First-principles data

HSE06 predicts that K3FeO4 (Pnma) has a theoretical band gap of 2.05 eV.